Computed values

At the PET-OMAD-S (machine-learned potential) level, tetragonal Zn3Ir in I4/mmm, No. 139 shows a lowest optical phonon at the zone centre (negative if imaginary) of 102.0 cm⁻¹.

According to PBEsol+DMFT, the (11-20) surface of hexagonal Ni2SnSb in P-6m2, No. 187 (t_film = 3.9 Å) has a largest lasting moment of a d shell in the paramagnet of 0.030 μB, a largest instantaneous moment of a d shell of 0.975 μB and a mass enhancement of the quasiparticles of 1.197.